Crystal, Symmetry, Method, Result
Mg2TiSiO6, Cm, MACE-MPA-0+D3(BJ) (machine-learned potential), unit-cell volume 197.9 Å³; number of formula units Z 2
InTa2Se4, P-6m2, r2SCAN, unit cell volume (7 atoms) 165.8 Å³
Sn2Si5C, P3m1, GFN1-xTB (tight binding), unit-cell volume (8 atoms) 169.3 Å³
CsCl-type ZrRu, -, PBE, volume of the unit cell 34.82 Å³; number of formula units Z 1; volume per atom 17.41 Å³
TaFe6In6, P6/mmm, PBE, unit-cell volume 219.3 Å³; number of atoms in the cell 13
MgSn3O4, P21/m, WC, unit cell volume 250.0 Å³; number of formula units Z 2
TaAlB4, P6/mmm, r2SCAN, conventional cell volume (6 atoms) 52.80 Å³
body-centered cubic Ta, -, revTPSS, volume of the unit cell 35.55 Å³; number of atoms in the cell 2
AgPdSe4, P2/c, r2SCAN, unit cell volume (Z = 2) 270.6 Å³
Ba2CaPd2, R-3, r2SCAN, conventional cell volume (hexagonal axes) 1455 Å³; number of atoms in the cell 45
K2MnCrF7, Imma, PBE+U, unit cell volume 690.8 Å³; number of atoms in the cell 44; volume per atom 15.70 Å³
ZrTe, P-6m2, HSE06, cell volume 47.39 Å³; number of atoms in the cell 2